Simulation summary

Q: What does hybrid DFT (HSE06) give for a S dopant on a N site next to a missing N atom (SN–VN) in boron nitride (F4̄3m, No. 216) (remark: S_N–v_N can rearrange into a lower defect; v_N can rearrange into a lower defect)?
A: The binding energy (positive if they attract) (Fermi level at the valence band's top) is -1.34 eV and the binding energy (positive if they attract) (Fermi level at mid-gap) is -0.21 eV.

Q: What does DFT (r2SCAN) give for BaSrIrO₄ (I4mm, No. 107)?
A: The mean Bader basin volume (Ba) is 22.1 Å³, the mean Bader basin volume (Sr) is 16.7 Å³, the mean Bader basin volume (Ir) is 11.7 Å³ and the mean Bader basin volume (O) is 12.9 Å³.

Task: estimate the DFT (r2SCAN) result for magnesium metaborate (I4̄, No. 82) (temperature: 300).
Answer: lattice thermal conductivity in its best direction at 300 K by the Boltzmann equation in r2SCAN 9.33 W/(m K), mean lattice thermal conductivity with one isotope of each element at 300 K by the Boltzmann equation in r2SCAN 8.70 W/(m K), share of the heat-carrying phonons' scattering that is by four-phonon collisions at 300 K by the Boltzmann equation in r2SCAN 22.0 %, free path beyond which half of the heat is carried at 300 K by the Boltzmann equation in r2SCAN 9.5 nm, lattice thermal conductivity along a at 300 K by the Boltzmann equation in r2SCAN 9.33 W/(m K) and lattice thermal conductivity along b at 300 K by the Boltzmann equation in r2SCAN 9.33 W/(m K)

Task: estimate the PET-OMat-S (machine-learned potential) result for Ir₇Ga (Fm3̄m, No. 225).
Answer: lowest optical phonon at the zone centre (negative if imaginary) 69.43 cm⁻¹